With r2SCAN with HSE06's shift, we obtain for Hf0.8Zr0.2O2 glass (remark: a learned potential made the glass) a computed Tauc gap of 5.284 eV and a refractive index at 633 nm of 2.108.
With r2SCAN with HSE06's shift, we obtain for amorphous Al61P25Si14 oxide (remark: a learned potential made the glass) a computed Tauc gap of 6.554 eV and a refractive index at 633 nm of 1.565.
With r2SCAN with HSE06's shift, we obtain for amorphous Si80P20 oxide (remark: a learned potential made the glass) a computed Tauc gap of 7.838 eV and a refractive index at 633 nm of 1.473.
With r2SCAN with HSE06's shift, we obtain for As16Ge50Se34 glass (remark: a learned potential made the glass; this method failed a lab check: Tauc gap, between like materials) a computed Tauc gap of 0.437 eV.
With r2SCAN with HSE06's shift, we obtain for As19Sb5Se58Si18 glass (remark: a learned potential made the glass; this method failed a lab check: Tauc gap, between like materials) a computed Tauc gap of 1.889 eV.
Calculations on Zr0.74Hf0.2Si0.06O2 glass with r2SCAN with HSE06's shift (remark: a learned potential made the glass) yield a computed Tauc gap of 5.135 eV and a refractive index at 633 nm of 2.136.
With r2SCAN with HSE06's shift, we obtain for amorphous Si11Se89 (remark: a learned potential made the glass; this method failed a lab check: Tauc gap, between like materials) a computed Tauc gap of 1.592 eV.
With r2SCAN with HSE06's shift, we obtain for Ti0.92Nb0.08O2.04 glass (remark: a learned potential made the glass) a computed Tauc gap of 3.937 eV and a refractive index at 633 nm of 2.436.
Calculations on amorphous Si58Mg42 oxynitride with 26% N with r2SCAN with HSE06's shift (remark: a learned potential made the glass) yield a computed Tauc gap of 5.196 eV and a refractive index at 633 nm of 1.704.
Calculations on amorphous Zr90Hf10 oxide with r2SCAN with HSE06's shift (remark: a learned potential made the glass) yield a computed Tauc gap of 5.12 eV and a refractive index at 633 nm of 2.216.
Calculations on Si0.67Mg0.33OxNy glass (N/(N+O) = 0.39) with r2SCAN with HSE06's shift (remark: a learned potential made the glass) yield a computed Tauc gap of 5.172 eV and a refractive index at 633 nm of 1.757.
Calculations on Ta0.89Nb0.11O2.5 glass with r2SCAN with HSE06's shift (remark: a learned potential made the glass) yield a computed Tauc gap of 4.507 eV and a refractive index at 633 nm of 2.105.
With r2SCAN with HSE06's shift, we obtain for PbO-Bi2O3-TiO2-TeO2 glass (31.8 mol% PbO, 14.8 mol% TiO2 and 13.6 mol% Bi2O3, balance TeO2) (remark: a learned potential made the glass) a computed Tauc gap of 3.480 eV and a refractive index at 633 nm of 2.276.
Calculations on As33Sb26Se41 glass with r2SCAN with HSE06's shift (remark: a learned potential made the glass; this method failed a lab check: Tauc gap, between like materials) yield a computed Tauc gap of 0.971 eV.
With r2SCAN with HSE06's shift, we obtain for amorphous La76Ti24 oxide (remark: a learned potential made the glass) a computed Tauc gap of 4.729 eV and a refractive index at 633 nm of 2.098.
With r2SCAN with HSE06's shift, we obtain for Si0.83Sr0.17OxNy glass (N/(N+O) = 0.63) (remark: a learned potential made the glass) a computed Tauc gap of 4.712 eV and a refractive index at 633 nm of 1.858.
Calculations on Hf0.63Si0.3Zr0.07O2 glass with r2SCAN with HSE06's shift (remark: a learned potential made the glass) yield a computed Tauc gap of 5.548 eV and a refractive index at 633 nm of 1.925.
With r2SCAN with HSE06's shift, we obtain for amorphous La49Al28Zr23 oxide (remark: a learned potential made the glass) a computed Tauc gap of 5.374 eV and a refractive index at 633 nm of 2.006.
Calculations on TiO2-La2O3-ZrO2-WO3 glass (27.9 mol% ZrO2, 19.8 mol% WO3 and 16.3 mol% La2O3, balance TiO2) with r2SCAN with HSE06's shift (remark: a learned potential made the glass) yield a computed Tauc gap of 4.228 eV and a refractive index at 633 nm of 2.153.
With r2SCAN with HSE06's shift, we obtain for In2O3-WO3-Ga2O3-SnO2 glass (31.5 mol% WO3, 11 mol% SnO2 and 7.1 mol% Ga2O3, balance In2O3) (remark: a learned potential made the glass) a computed Tauc gap of 3.337 eV and a refractive index at 633 nm of 2.079.
With r2SCAN with HSE06's shift, we obtain for amorphous Ta63Zr37 oxide (remark: a learned potential made the glass) a computed Tauc gap of 4.769 eV and a refractive index at 633 nm of 2.139.
Calculations on As8Ge30Sb16Te46 glass with r2SCAN with HSE06's shift (remark: a learned potential made the glass; this method failed a lab check: Tauc gap, between like materials) yield a computed Tauc gap of 0.589 eV.
Calculations on SiO2-Al2O3-TiO2-B2O3 glass (24.1 mol% TiO2, 15.1 mol% Al2O3 and 5.4 mol% B2O3, balance SiO2) with r2SCAN with HSE06's shift (remark: a learned potential made the glass) yield a computed Tauc gap of 4.573 eV and a refractive index at 633 nm of 1.650.
With r2SCAN with HSE06's shift, we obtain for B0.38Si0.37Al0.25OxNy glass (N/(N+O) = 0.36) (remark: a learned potential made the glass) a computed Tauc gap of 5.489 eV and a refractive index at 633 nm of 1.705.